Computed values

1. TaVCo (Amm2, No. 38): r2SCAN n(Ta 5d) per atom summed over filled states 4.1, E_F-referenced center of mass of the occupied Ta 5d partial DOS -2.33 eV, n(V 3d) per atom summed over filled states 4.0, E_F-referenced center of mass of the occupied V 3d partial DOS -1.98 eV, n(Co 3d) per atom summed over filled states 7.8, E_F-referenced center of mass of the occupied Co 3d partial DOS -2.43 eV